DFT results

When monoclinic Cu2ZnGeTe2S2 (space group C2) is calculated with AMSET without the carriers' screening of phonons (r2SCAN's bands fitted to HSE06's, with spin-orbit coupling), the Fröhlich scattering fraction for electrons in the impurity-free crystal at 300 K is 92 %, the n-type power factor anisotropy at 300 K (AMSET, best-axis peak over worst-axis value at the same doping) is 1.2, the AMSET power factor at 300 K and optimal electron doping along the most favourable axis is 15.2 μW/(cm K²), the electrical conductivity at an electron concentration of 10¹⁹ cm⁻³ and 300 K (AMSET) is 521 S/cm and the μe (n = 10¹⁹ cm⁻³, 300 K, AMSET) is 325 cm² V⁻¹ s⁻¹.